OFR2 predicts that tantalum tungsten nitride (Ta2WN3) (P-62c) (lattice parameters set to Ta2NbN3 values) has a density of states within about 0.4 eV of the Fermi level of 0.382 states/eV per atom.

DFT (LDA) predicts that a nitrogen-for-oxygen substitution (NO) (site 3 of 3) in tungsten titanium oxide (WTi3O8) (C2) (1 out of 24) has a density of states within about 0.4 eV of the Fermi level of 0.614 states/eV per atom, a spin polarisation near the Fermi level of 14.95 %, a net spin moment of the cell of 1.995 μB and a largest spin moment on one atom of 0.246 μB.

DFT-r2SCAN predicts that a tungsten-for-scandium substitution (WSc) (next to 3 C) in Sc8C3O (R-3m) (1 out of 16) has a density of states within about 0.4 eV of the Fermi level of 0.596 states/eV per atom.

r2SCAN-L predicts that a lithium-for-palladium substitution (LiPd) in lanthanum palladium silver antimonide (La2PdAgSb4) (P-4m2) (1 out of 4) has a density of states within about 0.4 eV of the Fermi level of 0.474 states/eV per atom.

r2SCAN+rVV10 predicts that an indium-for-niobium substitution (InNb) in NbIr intermetallic (P4/mmm) (1 out of 16) has a density of states within about 0.4 eV of the Fermi level of 0.739 states/eV per atom.

DFT-r2SCAN predicts that Ir2Ta (Pnma) has a density of states within about 0.4 eV of the Fermi level of 0.505 states/eV per atom, a shear modulus (Hill average) of 156.9 GPa, a Young's modulus (Hill average) of 404.6 GPa, a Poisson's ratio (Hill average) of 0.289, a longitudinal speed of sound in a polycrystal of 5.081 km/s and a transverse speed of sound in a polycrystal of 2.769 km/s.

HSE12 gives Y6Te3Se2 (C2/m) a density of states within about 0.4 eV of the Fermi level of 0.434 states/eV per atom.

DFT-PBEsol predicts that triuranium octaoxide (U3O8) (Cmmm) (+2.25% (010) biaxial strain) (remark: doubtful) has a density of states within about 0.4 eV of the Fermi level of 0.941 states/eV per atom and a spin polarisation near the Fermi level of 71.44 %.

DFT-r2SCAN gives a scandium-for-chromium substitution (ScCr) in rock-salt chromium nitride (1 out of 16) (remark: not the ground state) a density of states within about 0.4 eV of the Fermi level of 0.434 states/eV per atom, a spin polarisation near the Fermi level of 83.12 %, a net spin moment of the cell of 43.8 μB and a largest spin moment on one atom of 2.619 μB.

vdW-DF-C09 gives Ba2PdGa3 (Fmmm) a density of states within about 0.4 eV of the Fermi level of 0.688 states/eV per atom.

DFT-HSE06 gives Co4LiGaGe2 (P4/mmm) (1 + 1 superlattice) a density of states within about 0.4 eV of the Fermi level of 0.259 states/eV per atom.

MS-PBEl gives a tungsten-for-zirconium substitution (WZr) in yttrium zirconium nitride (Y3Zr2N4) (P-3m1) (1 out of 8) a density of states within about 0.4 eV of the Fermi level of 0.364 states/eV per atom.